First-principles data

When Au3InSn3 (space group R-3, rhombohedral) is calculated with r²SCAN, the bare intraband plasma frequency ħω_p is 4.88 eV, the lowest plasmon excitation energy is 11.11 eV, the plasmonic figure of merit −ε′/ε″ at 633 nm is 0.93, the solar absorptance α_s (opaque) is 22 %, the visible transmittance T_vis at a film thickness of 10 nm is 19 % and the width of the photon-energy range with hyperbolic dispersion is 0.00 eV.
When EuCu2Ga3 (space group P6/mmm, hexagonal) is calculated with r²SCAN, the bare intraband plasma frequency ħω_p is 4.42 eV, the minimum Drude plasma frequency over polarization directions is 4.27 eV, the lowest plasmon excitation energy is 13.70 eV, the plasmonic figure of merit −ε′/ε″ at 633 nm is 0.43, the solar absorptance α_s (opaque) is 36 % and the visible transmittance T_vis at a film thickness of 10 nm is 21 %.
We ran r2SCAN+rVV10 on LaFe (space group R-3m, rhombohedral) and found that its bare intraband plasma frequency ħω_p is 2.25 eV, its minimum Drude plasma frequency over polarization directions is 1.75 eV, its lowest plasmon excitation energy is 9.93 eV, its plasmonic figure of merit −ε′/ε″ at 633 nm is 0.08, its solar absorptance α_s (opaque) is 40 % and its visible transmittance T_vis at a film thickness of 10 nm is 20 %.
When Sc3NiGa3 (space group C2/m, monoclinic) is calculated with r²SCAN, the bare intraband plasma frequency ħω_p is 2.82 eV, the minimum Drude plasma frequency over polarization directions is 1.78 eV, the lowest plasmon excitation energy is 14.26 eV, the plasmonic figure of merit −ε′/ε″ at 633 nm is 0.04, the solar absorptance α_s (opaque) is 44 % and the visible transmittance T_vis at a film thickness of 10 nm is 31 %.